We ran r2SCAN+U on rhombohedral bismuth ferrite and found that its unit cell volume (hexagonal axes) is 375.9 Å³, its number of formula units Z is 6 and its volume per atom is 12.53 Å³.
We ran r2SCAN+U+rVV10 on trirutile-type nickel antimonate and found that its volume of the conventional unit cell (18 atoms) is 199.6 Å³ and its volume per atom is 11.09 Å³.
We ran PET-OMAD-S+D3(BJ) (machine-learned potential) on Sr₂SeI₂ in C2/m and found that its unit cell volume (10 atoms) is 352.0 Å³.
When WNi₂ in Immm is calculated with r2SCAN+rVV10, the cell volume V is 72.03 Å³ and the number of formula units Z is 2.